Compound & Symmetry & Theory & Remark & Result \\
\hline
UNBr & P4/nmm & r²SCAN & the magnetic order is undecided & magnetic moment 2.00 μB per formula unit \\
VF$_2$ & P-31m, #162 & r2SCAN+U & the magnetic order is undecided & net moment 1.00 μB/formula unit \\
PrGeSi & Imma, #74 & HISS & doubtful: the cells may differ in a second way, such as a distortion that only some of them made, so their differences needn't come from the stated change; other calculations of this phase find no net moment & magnetic moment per formula unit 2.01 μB \\
HgGdRbSe$_3$ & Cmcm, #63 & PBE+U & other calculations of this phase find no net moment & magnetic moment per formula unit 7.00 μB \\